Simulation summary

gallium titanium nitride GaTi$_{3}$N$_{2}$ (#194) by r2SCAN => energy above the ground-state hull 21 meV/atom, E$_{coh}$ 5.93 eV per atom, density of states at the Fermi energy 0.58 per eV per atom, bare electronic specific heat coefficient γ 8.16 mJ/(mol K²), mass density 5.68 g/cm3
Ca-Pd-Zn-Ga compound CaPdZnGa (#160) by r2SCAN => energy above the ground-state hull 77 meV/atom, E$_{coh}$ 3.19 eV per atom, density of states at the Fermi energy 0.51 per eV per atom, bare electronic specific heat coefficient γ 4.80 mJ/(mol K²), mass density 5.65 g/cm3
lanthanum iridium copper germanide LaIrCuGe$_{2}$ (#119) by r2SCAN => energy above the ground-state hull 97 meV/atom, E$_{coh}$ 5.18 eV per atom, density of states at the Fermi energy 0.61 per eV per atom, bare electronic specific heat coefficient γ 7.20 mJ/(mol K²), mass density 9.65 g/cm3, spin-orbit-corrected formation energy per atom -0.640 eV per atom
Sr-Mg-Ag-In compound Sr$_{2}$MgAg$_{3}$In$_{4}$ (#115) by r2SCAN => energy above the ground-state hull 83 meV/atom, E$_{coh}$ 2.69 eV per atom, density of states at the Fermi energy 0.52 per eV per atom, bare electronic specific heat coefficient γ 12.2 mJ/(mol K²), mass density 6.31 g/cm3
Fe-Ni-Ag compound Fe$_{2}$Ni$_{9}$Ag (#123) by r2SCAN => energy above the ground-state hull 88 meV/atom, E$_{coh}$ 4.51 eV per atom, density of states at the Fermi energy 0.64 per eV per atom, bare electronic specific heat coefficient γ 18.1 mJ/(mol K²), mass density 9.18 g/cm3
LaPd$_{2}$GeSb (#129) by r2SCAN => energy above the ground-state hull 0.0 meV/atom, E$_{coh}$ 4.67 eV per atom, density of states at the Fermi energy 0.38 per eV per atom, bare electronic specific heat coefficient γ 4.50 mJ/(mol K²), mass density 8.60 g/cm3, spin-orbit-corrected formation energy per atom -0.952 eV per atom
Fe-Co-Ni compound Fe$_{2}$CoNi$_{3}$ (#65) by r2SCAN => energy above the ground-state hull 53 meV/atom, E$_{coh}$ 4.78 eV per atom, density of states at the Fermi energy 0.49 per eV per atom, bare electronic specific heat coefficient γ 7.02 mJ/(mol K²), mass density 8.72 g/cm3
Sr-Rh-Zn compound Sr$_{2}$Rh$_{2}$Zn (#71) by r2SCAN => energy above the ground-state hull 0.0 meV/atom, E$_{coh}$ 3.56 eV per atom, density of states at the Fermi energy 0.41 per eV per atom, bare electronic specific heat coefficient γ 4.85 mJ/(mol K²), mass density 6.61 g/cm3
TiVGeC (#187) by r2SCAN => energy above the ground-state hull 15 meV/atom, E$_{coh}$ 5.91 eV per atom, density of states at the Fermi energy 0.49 per eV per atom, bare electronic specific heat coefficient γ 4.60 mJ/(mol K²), mass density 6.10 g/cm3
In-Al compound InAl$_{8}$ (#139) by r2SCAN => energy above the ground-state hull 87 meV/atom, E$_{coh}$ 3.37 eV per atom, density of states at the Fermi energy 0.41 per eV per atom, bare electronic specific heat coefficient γ 8.82 mJ/(mol K²), mass density 3.59 g/cm3
Tl2CeU2Se6 (C2/m) by r²SCAN+rVV10 => energy above the ground-state hull 40 meV/atom, E$_{coh}$ 4.80 eV per atom, density of states at the Fermi energy 0.17 per eV per atom, bare electronic specific heat coefficient γ 4.5 mJ/(mol K²), mass density 6.95 g/cm3, spin-orbit-corrected formation energy per atom -1.375 eV per atom
YPdGe3 (P2/m) by r2SCAN => energy above the ground-state hull 46 meV/atom, E$_{coh}$ 4.57 eV per atom, density of states at the Fermi energy 0.26 per eV per atom, bare electronic specific heat coefficient γ 3.05 mJ/(mol K²), mass density 7.02 g/cm3